Task: estimate the DFT (r2SCAN) result for YGaH (Cmcm).
Answer: heat of formation -0.75 eV atom⁻¹

Task: estimate the DFT (LDA) result for Mg5Se4Te (I4/m).
Answer: heat of formation -1.23 eV atom⁻¹

Task: estimate the r²SCAN+rVV10+SOC result for ordered Ta0.5Nb0.5Rh2Al3 (I4/mmm).
Answer: heat of formation -0.86 eV atom⁻¹

Q: What does DFT (r2SCAN) give for Sc4Ga3 (R-3)?
A: The heat of formation is -0.58 eV atom⁻¹.

Task: estimate the r²SCAN+U result for potassium hypomanganate (P213).
Answer: heat of formation -1.80 eV atom⁻¹

Q: What does r²SCAN+D3(BJ) give for Ba3Sb2O8 (R-3m)?
A: The heat of formation is -2.37 eV atom⁻¹.

Task: estimate the r²SCAN+rVV10 result for CuInTeS (I212121).
Answer: heat of formation -0.44 eV atom⁻¹

Task: estimate the DFT (r2SCAN) result for Rh8Cu3 (R-3m).
Answer: heat of formation 0.03 eV atom⁻¹

Q: What does DFT (r2SCAN) give for FePd3Si2 (P21/m)?
A: The heat of formation is -0.50 eV atom⁻¹.

Task: estimate the DFT (r2SCAN) result for Nb5W2Mo5 (C2/m).
Answer: heat of formation -0.08 eV atom⁻¹

Task: estimate the DFT (r2SCAN) result for Ba8Sn2Bi (C2/m).
Answer: heat of formation -0.64 eV atom⁻¹

Q: What does PET-OMat-S (machine-learned potential) give for dichromium nitride (Pbcn)?
A: The heat of formation is -0.44 eV atom⁻¹.
As measured, Cr2N (P-31m) has a formation enthalpy of -25.2 kcal/mol (298 K).

Task: estimate the PET-OMAD-S+D3(BJ) (machine-learned potential) result for KAsS2 (P-3m1).
Answer: heat of formation -0.71 eV atom⁻¹

Task: estimate the DFT (r2SCAN) result for Ca2ScPaN4 (P2/m).
Answer: heat of formation -1.75 eV atom⁻¹

Task: estimate the vdW-DF2 result for Ba2MgAgAu4Zn4 (C2/m) (remark: doubtful: it includes the strain energy of another functional's geometry).
Answer: heat of formation -0.51 eV atom⁻¹

Q: What does hybrid DFT (HSE06) give for ZnCu2Ag (P4/mmm)?
A: The heat of formation is -0.02 eV atom⁻¹.

Q: What does DFT (r2SCAN) give for TmCuSi (P63/mmc)?
A: The heat of formation is -0.74 eV atom⁻¹.

Task: estimate the DFT (r2SCAN) result for CaLaCuSi3 (Fmmm).
Answer: heat of formation -0.69 eV atom⁻¹

Task: estimate the DFT (PBEsol) result for LuSc2N (R-3m).
Answer: heat of formation -0.98 eV atom⁻¹

Q: What does r²SCAN+U give for TiW(PO4)3 (R3c)?
A: The heat of formation is -2.58 eV atom⁻¹.

Q: What does r²SCANh give for Mg7Hg8NiO16 (C2/m)?
A: The heat of formation is -1.58 eV atom⁻¹.

Q: What does rVV10 give for NaSbS3 (Cmc21)?
A: The heat of formation is -0.46 eV atom⁻¹.

Task: estimate the DFT (r2SCAN) result for La2Pd6GaSi (Pmmn).
Answer: heat of formation -0.83 eV atom⁻¹

Task: estimate the DFT (r2SCAN) result for La2FePd6 (Fm-3m).
Answer: heat of formation -0.65 eV atom⁻¹